Calculated properties

According to PET-OMat-S+D3(BJ) (machine-learned potential), GaK2Li3O4 (space group No. 14) has a volume of the conventional unit cell (40 atoms) of 488.1 Å³.
According to MACE-MPA-0 (machine-learned potential), CaO7Pr2Sc2 (space group No. 139) has a volume of the conventional unit cell of 339.9 Å³ and a number of formula units Z of 2.
At the r²SCAN+rVV10 level, C9H8ClN9O6 (space group P-1) shows a volume of the conventional unit cell of 687.7 Å³ and a number of atoms in the cell of 66.
At the DFT-LDA level, Ni (space group Im-3m) shows a volume of the conventional unit cell of 20.32 Å³, a number of atoms in the cell of 2 and a volume per atom of 10.16 Å³.
At the DFT (r2SCAN) level, CaO6Pb2Ti (space group No. 99) shows a volume of the conventional unit cell of 141.0 Å³, a number of formula units Z of 1 and a volume per atom of 14.10 Å³.
According to LAK, cubic MoC (space group Fm-3m) has a volume of the conventional unit cell (Z = 4) of 84.85 Å³ and a volume per atom of 10.61 Å³.
According to SevenNet-l3i5 (machine-learned potential), MnPdPt3Ni3 (space group P4mm) has a volume of the conventional unit cell (Z = 1) of 111.3 Å³.
According to DFT (r2SCAN), Al3As4In2N (space group No. 8) has a volume of the conventional unit cell (20 atoms) of 440.6 Å³ and a volume per atom of 22.03 Å³.